Computed values

## TiGeCl6 (R3, rhombohedral)
r²SCAN+rVV10 results
cell volume (hexagonal axes): 584.9 Å³
number of formula units Z: 3

## Hf6CuBi2 (P-62m, hexagonal)
DFT-r2SCAN results
unit cell volume (Z = 1): 194.2 Å³
volume per atom: 21.58 Å³